We ran r²SCAN+rVV10 on NaHoCl4 [P2/c, #13] (remark: 4f moments left out) and found that its net magnetic moment is 0.00 μB per formula unit.
We ran DFT-r2SCAN on Ba2AuSn16 [Fd-3m] and found that its net magnetic moment is 0.00 μB per formula unit.